SrPt2ZnGa2 in No. 164 / r2SCAN / states at the Fermi level per eV per atom of its element (Sr 4d) 0.31 / states at the Fermi level per eV per atom of its element (Pt 5d) 0.26 / states at the Fermi level per eV per atom of its element (Zn 3d) 0.011 / states at the Fermi level per eV per atom of its element (Ga 4s) 0.067 / states at the Fermi level per eV per atom of its element (Ga 4p) 0.51
Ir2In2B in No. 71 / r2SCAN / volume 16 Å³ per atom
Hf2ZrTaCo8 in No. 160 / r2SCAN / elastic constant (C11) 308 GPa / elastic constant (C12) 138 GPa / elastic constant (C13) 125 GPa / elastic constant (C33) 328 GPa / elastic constant (C44) 80.5 GPa / elastic constant (C14) -13.4 GPa
CsKNa2Li12Si4O16 in No. 87 / HSE06 / computed band gap 6.7 eV
Pt2SiGe2 in No. 160 / LDA (remark: doubtful: it includes the strain energy of another functional's geometry) / energy of formation 0.2 eV per atom
TaNb14W in Cmmm / r2SCAN / resistivity times mean free path along worst axis 6.43 ×10⁻¹⁶ Ω m²
Ba2Sb2O5 in No. 14 / r2SCAN / mean on site force constant (Ba) 93 N/m / mean on site force constant (Sb) 320 N/m / mean on site force constant (O) 142 N/m
K2LiFeH6 in No. 164 / r2SCAN / net moment 0.0 μB per atom